ZnCd3S4 (P-43m) | HISS (remark: doubtful: it includes the strain energy of another functional's geometry) | mixing energy relative to ZnS and CdS in the F-43m structure: 11.70 meV per atom